First-principles data

GW (G₀W₀@r2SCAN) predicts that KHoS2 in R-3m (remark: 4f levels left out) has a theoretical E_gap of 4.07 eV.

HSE06 predicts that Ta2Sn3S2Se8 in P3m1 has a theoretical E_gap of 0.00 eV.

HSE06 gives Na3Nd2TbSe6 in C2/m (remark: 4f levels left out) a theoretical E_gap of 2.54 eV.

HSE06 gives ZrRu4Si2 in Pnma a theoretical E_gap of 0.06 eV.

HSE06 gives Ta5Fe in P4/mmm (+2.4% biaxial strain in the (100) plane, other dimensions held) a theoretical E_gap of 0.00 eV.

MS-PBEl predicts that PtBiSe in P2_13 has a theoretical E_gap of 0.00 eV. In experiments on PtBiSe (pyrite type), the band gap is 0 eV (a metal, no gap).

r2SCAN gives In3GaScAlP6 in C2 a theoretical E_gap of 1.74 eV.

HSE06 gives ZrNbN(110) in P4/nmm (9.3 Å film) a theoretical E_gap of 0.00 eV.

r2SCAN+U+rVV10 predicts that Cs4MnGe3Br12 in Im-3m has a theoretical E_gap of 1.69 eV.

HSE06 gives Ca2Ni3RuP4 in P-4m2 a theoretical E_gap of 0.00 eV.

HSE06 predicts that NaPaO3 in R3c has a theoretical E_gap of 5.14 eV.

HSE06 predicts that Rb2MgCl4 in I4/mmm has a theoretical E_gap of 6.36 eV.

r2SCAN predicts that RbSbSeO6 in P312 has a theoretical E_gap of 3.20 eV.

PBE0-1/3 predicts that copper zinc tin sulfide in C2 has a theoretical E_gap of 2.64 eV.

HSE06 predicts that MgVSi2O6 in C2/c has a theoretical E_gap of 3.56 eV.

rMS-RPBEl predicts that monoclinic NiTi(001) (18.6 Å film) has a theoretical E_gap of 0.00 eV. When bulk NiTi (martensite, P21/m) is measured, the band gap is 0 eV (metallic, no gap).

r2SCAN predicts that ScTiAu4 in P4/mmm has a theoretical E_gap of 0.00 eV.

HSE06 predicts that Cu4AlInS6 in Cm (+2% uniaxial strain along [001], other dimensions held) has a theoretical E_gap of 0.00 eV.

QSGW gives NaCaSb in F-43m a theoretical E_gap of 2.65 eV.

DD-RSH-CAM predicts that La2AgAuO4 in P2 (2 + 2 superlattice) has a theoretical E_gap of 3.54 eV.

G0W0 with spin-orbit coupling gives ZnPtS2 in P4_2/mmc a theoretical E_gap of 1.74 eV.

PBEsol predicts that InGa2P3 in I-4m2 has a theoretical E_gap of 1.15 eV.

M06-SX predicts that rubidium aluminate in I-42d has a theoretical E_gap of 6.09 eV.

LDA (VWN) gives Ni2Si in Pmmn a theoretical E_gap of 0.00 eV. As measured, Ni2Si (Pnma) has a band gap of 0 eV (metallic, no gap).

r2SCAN+rVV10 predicts that NaSr4Ni4PtCu2 in P-3m1 has a theoretical E_gap of 0.00 eV.

HSE06 gives Li2CeCuCl8 in P-1 a theoretical E_gap of 2.50 eV.

HSE06 predicts that Zr2Ni2InSb in Pm has a theoretical E_gap of 0.35 eV.

HSE06 gives Ru2GeP in P2_1/c a theoretical E_gap of 0.00 eV.

HSE06 predicts that C2H7NaO4S2 in Pna2_1 has a theoretical E_gap of 5.76 eV.

r2SCAN+D3(BJ) gives P2S3 in P21/c a theoretical E_gap of 2.48 eV.

r2SCAN gives Cs3ReO4 in I-42m a theoretical E_gap of 2.29 eV.

DD-RSH-CAM gives KBa2O6I in Fm-3m a theoretical E_gap of 6.70 eV.